{"formula": "CuHf6P2", "sg": "P-62m", "xc": "r²SCAN", "cell volume [Å³]": 163.3, "number of formula units Z": 1}
{"formula": "Zn5Nd", "sg": "P6/mmm", "xc": "r²SCAN", "cell volume [Å³]": 103.4, "number of formula units Z": 1}
{"formula": "La2CoMnO6", "sg": "P21/c", "xc": "r2SCAN+U", "cell volume [Å³]": 237.0, "number of formula units Z": 2}
{"formula": "Nb3S", "sg": "Pm-3n", "xc": "r²SCAN", "cell volume (8 atoms) [Å³]": 129.2}
{"formula": "CrScB4", "sg": "Cmmm", "xc": "r²SCAN", "cell volume [Å³]": 214.0, "number of atoms in the cell": 24}
{"formula": "wurtzite ZnS", "xc": "PBE+D3(BJ)", "cell volume (Z = 2) [Å³]": 79.40}
{"formula": "SrAu2In", "sg": "P63/mmc", "xc": "PBEsol", "cell volume [Å³]": 188.6, "number of formula units Z": 2}
{"formula": "LuCa2S3", "sg": "P-3m1", "xc": "PBEsol", "cell volume (Z = 1) [Å³]": 124.9}